Calculated properties

r²SCAN gives HfTi₇N₄ [Imm2, orthorhombic] a density of states N(E) averaged over approximately E_F ± 0.4 eV of 0.461 states/eV per atom.
r²SCAN gives Ti₂MnFe [Fm3̄m, cubic] (remark: doubtful) a density of states N(E) averaged over approximately E_F ± 0.4 eV of 0.720 states/eV per atom, a spin polarization near E_F of -63.50 %, a highest spin moment of any atom of 1.158 μB and an orbital moment of the most magnetic element of 0.023 μB.